- Cu2GeTe3 in Imm2, #44: r²SCAN volume of the conventional unit cell 321.7 Å³, number of atoms in the cell 12, volume per atom 26.81 Å³
- NiSr2Si3 in P-62m, #189: PET-OMat-S (machine-learned potential) unit cell volume 399.0 Å³, number of atoms in the cell 18, volume per atom 22.17 Å³
- TaHfSi in Ima2, #46: DFT-LDA volume of the unit cell 197.8 Å³, number of formula units Z 4
- CaHf4Pd3 in P4/mmm: r²SCAN unit cell volume (8 atoms) 159.6 Å³
- berndtite (SnS2) in P-3m1, #164: PBE+D3(BJ) unit-cell volume 67.28 Å³, number of atoms in the cell 3
- Zn2SnBe2S5 in Imm2, #44: optB88-vdW volume of the conventional unit cell 386.1 Å³, number of atoms in the cell 20
- VTiZr6N2 in Cm, #8: r²SCAN conventional cell volume (20 atoms) 359.8 Å³, volume per atom 17.99 Å³
- La3Si2 in P4/mbm, #127: revTPSS unit cell volume 273.5 Å³, number of atoms in the cell 10, volume per atom 27.35 Å³
- KRhSnBr6 in P1: vdW-DF-cx unit cell volume 260.8 Å³, number of formula units Z 1, volume per atom 28.98 Å³
- AlWTa in Fmm2, #42: r2SCAN+SOC conventional cell volume 590.3 Å³, number of formula units Z 12
- C8H8Br4 in P21/c, #14: rVV10 volume of the unit cell 518.9 Å³, number of atoms in the cell 40
- Mo2Si2O7 in C2/m, #12: r2SCANh cell volume (22 atoms) 255.4 Å³, volume per atom 11.61 Å³
- Al4PtNi7 in Pm, #6: MACE-MPA-0 (machine-learned potential) unit cell volume (Z = 1) 144.1 Å³, volume per atom 12.01 Å³
- BiNa2Rb in Fm-3m, #225: r2SCAN+D3(BJ) unit cell volume (16 atoms) 495.9 Å³
- Bi2RhCa in P4/nmm, #129: GGA-PBEsol volume of the conventional unit cell (Z = 2) 197.0 Å³, volume per atom 24.63 Å³
- Co5Zr in P6/mmm, #191: MACE-MPA-0 (machine-learned potential) unit cell volume (6 atoms) 77.96 Å³